Computed values

DFT (r2SCAN) run on TmFe2B2 (#139) (remark: metallic, and in good metals electrons carry most of the heat) finished: bulk modulus divided by modulus of rigidity = 1.84, compressional wave velocity = 5.98 km s⁻¹, speed of sound (transverse waves) = 3.36 km s⁻¹, Debye sound velocity vD = 3.74 km s⁻¹, Debye temperature (ΘD) = 497 K, minimum phonon thermal conductivity = 1.4 W/mK
r2SCAN+rVV10 run on Sr3Ca3As4P2 (#189) finished: enthalpy of formation = -1.28 eV per atom